{"formula": "amorphous zirconium-aluminum-oxygen (18.2 at.% Zr, 18.2 at.% Al and 63.6 at.% O)", "case": "Co_Al", "xc": "HSE06", "remark": "this method failed its lab check; a learned potential made the glass", "site-to-site standard deviation of the ε(+1/0) transition level relative to the valence band maximum [eV]": 0.32, "site-to-site standard deviation of the ε(0/-1) transition level relative to the valence band maximum [eV]": 0.32, "site-to-site standard deviation of the ε(-1/-2) transition level relative to the valence band maximum [eV]": 0.18}
{"formula": "amorphous lanthanum-oxygen (40 at.% La and 60 at.% O)", "case": "Sc_La", "xc": "HSE06", "remark": "this method failed its lab check; a learned potential made the glass", "site-to-site standard deviation of the ε(+1/0) transition level relative to the valence band maximum [eV]": 0.28}
{"formula": "amorphous aluminum-nitrogen (50 at.% Al and 50 at.% N)", "case": "Al_i", "xc": "HSE06", "remark": "this method failed its lab check in oxides; a learned potential made the glass", "site-to-site standard deviation of the ε(+3/+2) transition level relative to the valence band maximum [eV]": 0.67, "site-to-site standard deviation of the ε(+2/+1) transition level relative to the valence band maximum [eV]": 0.77}
{"formula": "amorphous MgAl2O4", "case": "interstitial C", "xc": "HSE06", "remark": "this method failed its lab check; a learned potential made the glass", "site-to-site standard deviation of the ε(+2/0) transition level relative to the valence band maximum [eV]": 0.32, "site-to-site standard deviation of the ε(+1/-1) transition level relative to the valence band maximum [eV]": 0.28, "site-to-site standard deviation of the ε(-1/-3) transition level relative to the valence band maximum [eV]": 0.37, "site-to-site standard deviation of the ε(+2/-1) transition level relative to the valence band maximum [eV]": 0.23}
{"formula": "amorphous yttrium-oxygen (40 at.% Y and 60 at.% O)", "case": "N_O", "xc": "HSE06", "remark": "this method failed its lab check; a learned potential made the glass", "site-to-site standard deviation of the ε(+1/0) transition level relative to the valence band maximum [eV]": 0.40, "site-to-site standard deviation of the ε(0/-1) transition level relative to the valence band maximum [eV]": 0.29, "site-to-site standard deviation of the ε(+1/-1) transition level relative to the valence band maximum [eV]": 0.30}
{"formula": "amorphous silicon-nitrogen-oxygen (40 at.% Si, 40 at.% N and 20 at.% O)", "case": "Pt_Si", "xc": "HSE06", "remark": "this method failed its lab check in oxides; a learned potential made the glass", "site-to-site standard deviation of the ε(0/-1) transition level relative to the valence band maximum [eV]": 0.28, "site-to-site standard deviation of the ε(-1/-2) transition level relative to the valence band maximum [eV]": 0.43}
{"formula": "amorphous hafnium-silicon-oxygen (16.7 at.% Hf, 16.7 at.% Si and 66.7 at.% O)", "case": "Na_i", "xc": "HSE06", "remark": "this method failed its lab check; a learned potential made the glass; the carrier often lies away from the defect", "site-to-site standard deviation of the ε(+1/0) transition level relative to the valence band maximum [eV]": 0.17}
{"formula": "amorphous ZnSnO3", "case": "H on O's site", "xc": "HSE06", "remark": "this method failed its lab check; a learned potential made the glass; only 2 of 6 sites gave a value", "site-to-site standard deviation of the ε(+1/0) transition level relative to the valence band maximum [eV]": 0.01, "site-to-site standard deviation of the ε(0/-1) transition level relative to the valence band maximum [eV]": 0.27}